First-principles data

Br₄Te₄TiZr [C2] by r2SCAN+rVV10 => unit cell volume 599.8 Å³, number of formula units Z 2
BiNb₄Sb₃Sn₄ [I4mm] by r2SCAN meta-GGA => unit cell volume 533.1 Å³, number of formula units Z 2
La₂Ni₂Te₅ [Pbam] by r2SCAN+rVV10 => unit cell volume (18 atoms) 477.4 Å³
C₁₄H₉ClF₂O₂S [P1̄] by r2SCAN+rVV10 => unit cell volume (58 atoms) 638.6 Å³
TiTaW2 [P4/mmm] by LAK => unit cell volume (Z = 1) 68.45 Å³
Pd2AlGa [P4/mmm] by r2SCAN+rVV10 => unit cell volume (4 atoms) 56.74 Å³
MgRu2Te5 [Pnnm] by r2SCAN+rVV10 => unit cell volume 752.0 Å³, number of atoms in the cell 32, volume per atom 23.50 Å³
Cl₆Cs₂Ru [Fm3̄m] by MACE-MPA-0 (machine-learned potential) => unit cell volume 1216 Å³, number of atoms in the cell 36